| compound | functional | remark | result |
|---|---|---|---|
| Ta$_{2}$Se$_{3}$(10-1) (P2$_{1}$/m)/indium antimonide (100) (F-43m) | r²SCAN+rVV10 with HSE06 band edges | this method failed a lab check: a barrier's change between two metals on one substrate | electron injection barrier 0.20 eV; hole injection barrier -0.11 eV |
| lanthanum oxide (0001)–lead(001) interface | r²SCAN+rVV10 with HSE06 band edges | - | electron injection barrier 2.13 eV |